Computed values

We ran r2SCAN+rVV10 on C14H18CuN4O14 (P-1) and found that its shear modulus is 5.9 GPa, its Young's modulus is 15.8 GPa, its Poisson ratio is 0.34, its density is 1.88 g/cm³, its hydrostatic bulk modulus is 10.6 GPa and its universal anisotropy index is 11. When Y3As2Bi (P-3m1) (biaxial ε∥ = +0.8%, (0001) plane) is calculated with PET-OMat-S (machine-learned potential), the volume is 27 Å³ per atom. When InGa4AsSb4 (Cm) is calculated with PET-MAD-S 1.6 (machine-learned potential), the volume is 29 Å³ per atom. When Nb2Se (P4/nmm) is calculated with r2SCAN+rVV10, the resistivity times mean free path along worst axis is 39.3 ×10⁻¹⁶ Ω m². When Ca2TiO4 (Fddd) (temperature: 300 K) is calculated with DFT-r2SCAN, the median free path (heat carriers) is 21 nm, the median speed (heat carriers) is 3.5 km/s and the median lifetime (heat carriers) is 5.2 ps. When MgCu2GeTe4 (I-42m) is calculated with DFT-r2SCAN, the formation energy is -0.3 eV per atom. We ran DFT-r2SCAN on BaPb4Zr2Ti3O15 (Pm) and found that its electrons per atom (filled shells, Ba 5p) is 5.9, its band centre from the valence band top (filled shells, Ba 5p) is -10.63 eV, its electrons per atom (filled shells, Pb 6s) is 1.8, its band centre from the valence band top (filled shells, Pb 6s) is -5.51 eV, its electrons per atom (filled shells, Pb 6p) is 0.9 and its band centre from the valence band top (filled shells, Pb 6p) is -3.16 eV. When SrSc2In9 (P4/mmm) is calculated with DFT-r2SCAN, the resistivity times mean free path along worst axis is 14.3 ×10⁻¹⁶ Ω m². When Ba2CuO3 (C2/m) is calculated with r2SCAN+U, the volume is 17 Å³ per atom. When F-43m GaAs(100) on Fm-3m LiF(100) is calculated with r2SCAN+rVV10 with HSE06 band edges, the valence offset (film less substrate) is 5.81 eV and the conduction offset (film less substrate) is -4.74 eV. When CaZnGe2 (P2_1/m) is calculated with DFT-r2SCAN, the mean Bader basin volume (Ca) is 14.7 Å³, the mean Bader basin volume (Zn) is 17.0 Å³ and the mean Bader basin volume (Ge) is 25.4 Å³. We ran DFT-r2SCAN on Ce(PO4)Cl (C2/m) and found that its mean Bader charge (Ce) is 2.50 e, its mean Bader charge (P) is 3.89 e, its mean Bader charge (O) is -1.45 e and its mean Bader charge (Cl) is -0.57 e. When Ba2NiRhBi4 (Amm2) is calculated with r2SCAN+rVV10, the formation energy is -0.6 eV per atom. When electrons in BaSr5O6 (C2/m) is calculated with HSE06+SOC, the Seebeck coefficient at 300 K (doping 1e+18 per cm³) is -515 μV/K, the Seebeck coefficient at 300 K (doping 1e+19 per cm³) is -319 μV/K, the Seebeck coefficient at 300 K (doping 1e+20 per cm³) is -140 μV/K and the Seebeck coefficient at 300 K (doping 1e+21 per cm³) is -36 μV/K. When SnHg2TeSSe (P2_1) is calculated with CAM-B3LYP, the calculated smallest direct gap is 4.502 eV. We ran r2SCAN with HSE06 band edges on Zn_Ag in kesterite silver zinc tin sulfide (Wyckoff 2a (0, 0, 0), at the chemical potential limit that most favors the defect) and found that its formation energy with Fermi level at valence band top (charge +1) is -0.47 eV, its formation energy with Fermi level at valence band top (charge 0) is 1.14 eV and its formation energy with Fermi level at valence band top (charge -1) is 3.24 eV. When YAlO3 (Imma) (-3% uniaxial strain along [100]) is calculated with DFT-PBEsol, the calculated smallest direct gap is 4.352 eV. When Ba3SrCa2S6 (Cm) is calculated with PET-OMat-S (machine-learned potential), the formation energy is -2.1 eV per atom. We ran r2SCAN+rVV10 with HSE06 band edges on Cd_Te in ordered Mg0.25Cd0.75Te (P-43m) (remark: further charges may be stable) and found that its transition level above valence band (+2/0) is 0.97 eV, its transition level below conduction band (+2/0) is 1.03 eV, its transition level above valence band (0/-1) is 1.93 eV and its transition level below conduction band (0/-1) is 0.07 eV. We ran DFT-r2SCAN on AsPO5 (P2_12_12_1) and found that its mean electron effective mass is 0.53 electron masses. We ran DFT-r2SCAN on NbV14W (Cmmm) and found that its nearest neighbours (V–V) is 2.55 Å, its nearest neighbours (Nb–V) is 2.65 Å and its nearest neighbours (V–W) is 2.65 Å. We ran DD-RSH-CAM on v_Zn in ZnAlAsS (R3m) (remark: further charges may be stable) and found that its transition level above valence band (-1/-2) is 1.12 eV and its transition level below conduction band (-1/-2) is 1.53 eV. When CuO (cupric oxide) (P4_2/mmc) is calculated with DFT (LDA), the density of states within about 0.4 eV of the Fermi level is 0.550 states/eV per atom. When Li3MnFeO6 (C2) is calculated with r2SCAN+U shifted to the HSE06 gap, the refractive index at long wavelengths is 2.50, the electronic permittivity is 6.23, the refractive index at 589 nm is 2.77, the birefringence at long wavelengths is 0.331, the birefringence at 589 nm is 0.460 and the Abbe number is 5.8.